Calculated properties

## C₁₀H₁₀BrF₆N₂P in P2₁/c, No. 14
r²SCAN+rVV10 results
energy separation between the two highest valence bands: 0.00 eV

## BeC₄O₄·4H₂O in Cmcm, No. 63
r²SCAN+rVV10 results
energy separation between the two highest valence bands: 0.00 eV

## C₂₀H₁₈Br₂O₄ in P1̄, No. 2
r²SCAN+rVV10 results
energy separation between the two highest valence bands: 0.41 eV

## C16H14Cu2I2S2 in P-1
r²SCAN+rVV10 results
energy separation between the two highest valence bands: 0.00 eV

## Ca₂YVO₆ in P2₁/c, No. 14
r2SCAN meta-GGA results
energy separation between the two highest valence bands: 0.00 eV

## SrHTe in R3m, No. 160
r²SCAN+rVV10 results
energy separation between the two highest valence bands: 0.00 eV

## SrAg2O2 in I41/amd
r2SCAN meta-GGA results
energy separation between the two highest valence bands: 0.00 eV

## Sr₂Nb₂O₇ in Cmcm, No. 63
r2SCAN meta-GGA results
energy separation between the two highest valence bands: 0.01 eV

## Li₄TmY₃Te₈ in R3̄m, No. 166
r²SCAN+rVV10 results
energy separation between the two highest valence bands: 0.00 eV

## Rb₃GeCl₇ in P4/mbm, No. 127
r²SCAN+rVV10 results
energy separation between the two highest valence bands: 0.00 eV

## CsSb₄F₁₃ in I4̄, No. 82
r2SCAN meta-GGA results
energy separation between the two highest valence bands: 0.20 eV

## Cs₂PaSeI₅ in I4mm, No. 107
r²SCAN+rVV10 results
energy separation between the two highest valence bands: 0.00 eV

## Cs₂AgZn₂F₇ in I4/mmm, No. 139
r2SCAN meta-GGA results
energy separation between the two highest valence bands: 0.00 eV

## BaSrSnSe₄ in Ama2, No. 40
r²SCAN+rVV10 results
energy separation between the two highest valence bands: 0.00 eV

## Ba₆RhP₂Br₃ in C2/m, No. 12
r²SCAN+rVV10 results
energy separation between the two highest valence bands: 0.01 eV

## triclinic Ag₂Mo₂O₇
r2SCAN meta-GGA results
energy separation between the two highest valence bands: 0.03 eV

## In₂Zr₃OF₁₂ in R3̄m, No. 166
r2SCAN meta-GGA results
energy separation between the two highest valence bands: 0.48 eV

## Na₂OsCdH₆ in P3̄m1, No. 164
r2SCAN meta-GGA results
energy separation between the two highest valence bands: 0.00 eV

## Li₄Dy₃HoTe₈ in R3̄m, No. 166
r²SCAN+rVV10 results
energy separation between the two highest valence bands: 0.00 eV

## CsMgH₃ in R3̄m, No. 166
r2SCAN meta-GGA results
energy separation between the two highest valence bands: 0.19 eV

## SnS in P4/m, No. 83
r²SCAN+rVV10 results
energy separation between the two highest valence bands: 0.42 eV

## La2HTe2F in P-6m2
r2SCAN meta-GGA results
energy separation between the two highest valence bands: 0.00 eV

## K₂ZrSe₂S in C2/c, No. 15
r²SCAN+rVV10 results
energy separation between the two highest valence bands: 0.20 eV

## CsInThCl₆ in P3̄1c, No. 163
r²SCAN+rVV10 results
energy separation between the two highest valence bands: 0.00 eV